Computed values

zinc-blende indium phosphide in F4̄3m
functional: an independent-particle absorption spectrum (r2SCAN+rVV10, shifted to G0W0's gap)
Δn(1064 nm): 0.000
optical constant n at 1064 nm: 3.15
computed absorption onset offset E_onset − Eg: 0.04 eV
experiment: refractive index 3.549 (at 619.9 nm, spectroscopic ellipsometry)